DFT results

CoGa2Br6Cl2 in #12 / HSE06 / max abs(m) in Co atomic spheres: 2.68 μ_B
C13H13NOS in Pc / r2SCAN+rVV10 shifted to the HSE06 gap / optical absorption edge at 1 μm⁻¹ (direct transitions only): 4.42 eV / theoretical absorption onset relative to the band gap: 0.09 eV / optical absorption edge at 10 μm⁻¹ (direct transitions only): 4.63 eV / α_dir(589 nm): 0.00 per μm / theoretical maximum power conversion efficiency of a 0.5 μm thick solar cell from direct absorption: 0.0 %
Ru8Ni in #139 / PET-OMat-S (machine-learned potential) / lowest ω_opt(Γ) (< 0 if imaginary): 141.2 1/cm
HoIrGe2 in #71 / r2SCAN / ΔHf: -0.9 eV per atom
ScZn2SbSO5 in #1 / r2SCAN / V/N: 12 Å³/atom
Ni3GeS4 in C2, (100) surface, ending in S over S and 2 Ni, from the bulk band edges / r2SCAN / VBM depth below vacuum: 5.6 eV
MgCo4In3 in #123 / rVV10 / bulk modulus B0: 126 GPa
SrInP, (100)-oriented film, around 7 Å in thickness, indices relative to the ordered structure's axes, outermost Sr exchanged for Ba / r2SCAN (remark: doubtful) / DOS near EF (about ±0.2 eV): 0.398 states/eV per atom
Y6Au2Se in #14 / r2SCAN / ΔHf: -0.9 eV per atom
BaLaP2O8 in P-3m1 / r2SCAN / ΔHf: -2.9 eV per atom
Zn2SiO4 in R-3 / PBE0 / unit-cell edge length a: 13.979 Å / lattice parameter c: 9.316 Å [experiment: a = 13.96, c = 9.35 Å (S1_3 type)]
Sr2Ca2Mg in I4/mmm / r2SCAN / magnitude of e²qQ/h at the Ca site: 0.049 MHz / Ca NQR frequency ν_NQR (highest line): 0.011 MHz / EFG Vzz (Mg): 0.09 ×10²¹ V/m² / asymmetry parameter of the electric field gradient at Mg: 0.00 / magnitude of e²qQ/h at the Mg site: 0.450 MHz / Mg NQR frequency ν_NQR (highest line): 0.135 MHz
Mg2CrCo3S8 in R-3m, neutral Mg vacancy, 28-atom cell, from the pure elements / r2SCAN+rVV10 (remark: not the ground state) / E_form: 4.3 eV
Sc3CoIn2 in #123, (1 0 1)-oriented surface, outermost layer Sc, subsurface In / r2SCAN / surface relaxation Δz of the outer Sc atoms (relative to the slab center, outward positive): -0.12 Å
Ta2WSeS5 in #8 / r2SCAN+rVV10 / bulk modulus B0: 55 GPa
Rb3BAs2 in #15 / r2SCAN and r2SCAN+rVV10 / static dielectric constant κ: 8